When PtCoMg₄La₂ [Amm2, orthorhombic] is calculated with r2SCAN, the E_hull is 60 meV atom⁻¹, the cohesion energy is 3.51 eV atom⁻¹, the total density of states (TDOS) at EF is 0.52 per eV per atom, the Sommerfeld parameter γ from the bare DOS at EF is 9.76 mJ/(mol K²), the density is 5.57 g/cm^3 and the energy of formation including the spin-orbit interaction is -0.369 eV atom⁻¹. We ran r2SCAN on RaSrCu2O4 [P4/mmm] and found that its E_hull is 51 meV atom⁻¹, its cohesion energy is 4.60 eV atom⁻¹, its total density of states (TDOS) at EF is 0.06 per eV per atom, its Sommerfeld parameter γ from the bare DOS at EF is 1.20 mJ/(mol K²), its density is 7.20 g/cm^3 and its energy of formation including the spin-orbit interaction is -1.797 eV atom⁻¹.